inverse perovskite strontium lithium hydride; HSE; calculated band gap 2.77 eV
rhombohedral Mn2Fe3V(PO4)6 (R3); r2SCAN+U; volume 12.2 Å3/atom
Ba3NiNb2O9 (P-3m1), -2.25% uniaxial strain along [11-20]; PBEsol+DMFT; calculated band gap 2.88 eV
CuAl3As2Se2 (P-4m2), electrons; HSE06 with spin–orbit coupling; Seebeck coefficient α for a doping density of 1e+18/cm³ at 900 K -631 uV/K; Seebeck coefficient α for a doping density of 1e+19/cm³ at 900 K -434 uV/K; Seebeck coefficient α for a doping density of 1e+20/cm³ at 900 K -243 uV/K; Seebeck coefficient α for a doping density of 1e+21/cm³ at 900 K -97 uV/K
hexagonal intermetallic CoRu7 (P-6m2), at T = 600 K; r²SCAN (remark: metallic, and in good metals electrons carry most of the heat; the lattice part leaves out scattering by electrons, so may be too high); lattice thermal conductivity 9.7 W/(m K); lattice thermal conductivity without isotope scattering 11 W/(m K); lattice thermal conductivity κL for 100 nm grains 8.2 W/(m K); thermal diffusivity due to phonons 3.2 mm²/s; isochoric heat capacity Cv 3.08 MJ/(m³ K); anharmonic phonon linewidth as a percentage of phonon frequency (weighted by heat capacity) 0.71
tetragonal intermetallic Y2CoAl8 (P4/mmm); r²SCAN; product of resistivity and electron mean free path along the least favourable axis 40.3 ×10⁻¹⁶ Ω m²
hexagonal yttrium scandate (P63cm), Sc-site Zr; r2SCAN with HSE06 band edges; (+/0) CTL above the VBM 4.04 eV; (+/0) CTL below the CBM 0.83 eV; (0/-) CTL above the VBM 4.55 eV; (0/-) CTL below the CBM 0.33 eV
BaMgAsF (P4/nmm); r²SCAN; pressure derivative of the band gap 8.5 meV/GPa; calculated hydrostatic deformation potential of the gap (dE_g/dlnV) -0.41 eV; calculated logarithmic volume derivative of the minimum direct bandgap -0.41 eV; bulk modulus 47.9 GPa
gallium nitride, As–Ga defect pair (As_N–Ga_i); HSE; pair binding energy for p-type limit, EF = Ev (energy released on pairing) 0.32 eV; pair binding energy for EF = Ev + Eg/2 (energy released on pairing) 0.72 eV; pair binding energy for n-type limit, EF = Ec (energy released on pairing) 0.72 eV; pair binding energy for neutral defects (energy released on pairing) 0.72 eV
amorphous In19Si17Se64; r2SCAN+rVV10 (remark: a learned potential made the glass); average Born effective charge of In 2.79 e; average Born effective charge of Se -1.46 e; average Born effective charge of Si 2.39 e
monoclinic intermetallic Mn2Au4Zn3 (C2/m); r²SCAN; log-log slope of magnetic moment versus volume 0.31
triclinic C4N5S3 (P-1), pressurized to 3 GPa; LDA; DOS within ~0.4 eV of EF 0.136 states/eV per atom
FePt3O8 (P63mc), at 300 K; r²SCAN; third-order force as a percentage of the second-order force for classical thermal displacements 12; percent of heat-carrying phonon scattering due to four-phonon processes 2; tunnelling contribution as a percentage of thermal conductivity 2
BaErFe4O7 (C2); r2SCAN+U shifted to the HSE06 gap (remark: 4f levels left out); calculated excess of the optical onset over the energy gap 0.10 eV; photon energy at which the direct absorption coefficient reaches 10 μm⁻¹ 2.07 eV; maximum theoretical PV efficiency for a 0.5-micrometer-thick absorber (direct absorption only) 20.2 %
rhombohedral arsenic triiodide (R-3), cell and ions relaxed in r2SCAN+rVV10; DD-r2SCANH with spin-orbit coupling; calculated direct band gap 2.87 eV
orthorhombic LiSr2NH2 (Pnma); r²SCAN; energy above the convex hull 46 meV atom⁻¹; cohesion energy 3.06 eV per atom; ρ 3.27 g/cm^3
orthorhombic CaMoO3 (calcium molybdenum oxide) (Pnma), O 1s photoelectron line, reference: IrO2, in space group 136; r²SCAN; initial-state component of the XPS chemical shift -0.62 eV
orthorhombic intermetallic Ca3Pd6Sn5 (Pmmn); r²SCAN; heat of formation -0.72 eV per atom
SrSnI4 (C2/m); r2SCAN with spin–orbit coupling; r2SCAN band gap with spin-orbit coupling 2.34 eV
Cu2O (Pn-3m); HSE; calculated lowest direct band-gap energy E_dir 1.960 eV; reciprocal of the direction-averaged inverse hole effective mass 0.529 m_0 [observed: band gap 2.1 eV (298 K), hole mass 0.56 m_e]
triclinic Ba12Ru3WO28 (barium ruthenium tungsten oxide) (P-1); r²SCAN (remark: the magnetic order is undecided); magnetic moment 0.05 μB per atom
monoclinic Zr6CS3 (P21/c); r²SCAN; n(Zr 4d) per atom summed over filled states 3.1; band center ε_4d − EF of occupied Zr states -2.68 eV; n(C 2p) per atom summed over filled states 3.3; band center ε_2p − EF of occupied C states -3.53 eV; n(S 3p) per atom summed over filled states 4.4; band center ε_3p − EF of occupied S states -5.99 eV
monoclinic Na2Ag2CaCl6 (sodium silver calcium chloride) (C2/m); r2SCAN+rVV10 shifted to the HSE06 gap; n(0) 1.75; high-frequency dielectric constant ε∞ 3.08; n(589 nm) 1.78; birefringence Δn at long wavelengths 0.006; birefringence at 589 nm 0.007; Vd 42
hexagonal BaAlSi (barium aluminum silicide) (P-6m2); r²SCAN; shear elastic modulus 40.7 GPa; E-modulus 96.8 GPa; Poisson's ratio σ 0.19; ρ 3.82 g/cm^3; bulk modulus 50.9 GPa; Ranganathan–Ostoja-Starzewski anisotropy index 0.13
hexagonal Cu3FeRh4O9 (copper iron rhodium oxide) (P-6m2); r2SCAN+U; energy gain ΔE of the lowest spin order identified, collinear or noncollinear, vs. the candidate's own order 23.0 meV per magnetic atom; noncollinear (NCL) energy gain ΔE vs. the lowest collinear (CL) state 23.0 meV per magnetic atom; ΔE = E(FM) − E(lowest order, noncollinear included) 347 meV per magnetic atom
orthorhombic Cs2ZrSb2 (cesium zirconium antimonide) (Ibam); HSE; calculated band gap 0.79 eV
tetragonal BaGaAlTe4 (barium gallium aluminum telluride) (P4/nbm), at T = 300 K; r2SCAN+rVV10; lattice contribution to the thermal conductivity parallel to a 1.5 W/(m K); LTC along the b-axis 1.5 W/(m K); c-axis lattice thermal conductivity 2.5 W/(m K)
HfVS4 (P2/m); r2SCAN+D3(BJ) (remark: without LO-TO splitting); highest phonon wavenumber at q = 0 (without LO–TO splitting) 358 cm⁻¹
Cd3Zn2Se2Te3 (Imm2); GGA-PBEsol; volume 29.1 Å3/atom
MgFe2PdO6 (R3); r2SCAN+U; TN 90 K; MFA critical temperature Tc 113 K; paramagnetic Curie–Weiss temperature -41 K; spin-wave bandwidth 15 meV; maximum magnon velocity v_max 4.8 km/s; magnon velocity (minimum) 3.5 km/s
A15 Nb3Ir; r2SCAN+rVV10; DOS within ~0.2 eV of EF 0.589 states/eV per atom
tetragonal Ba5AuBi2O (barium gold bismuth oxide) (P4/mmm); r2SCAN+rVV10 (remark: metallic, and in good metals electrons carry most of the heat); Pugh ratio (K/G) 2.01; longitudinal sound velocity vL 2.98 km/s; shear wave velocity 1.63 km/s; mean sound speed 1.82 km/s; θ_Debye 162 K; theoretical minimum κL 0.31 W/(m K)